Q: What does r2SCAN with HSE06 band edges give for the O self-interstitial in Hg1 Mg1 O2 (space group #166) (in equilibrium with the host's decomposition products)?
A: The E_form (EF at midgap) is 2.75 eV.

Q: What does r2SCAN meta-GGA give for Ga2 O3 Si1 (space group #2)?
A: The ρ is 3.95 g/cm^3, the energy relative to competing phases is 83 meV per atom and the cohesive energy per atom is 5.16 eV per atom.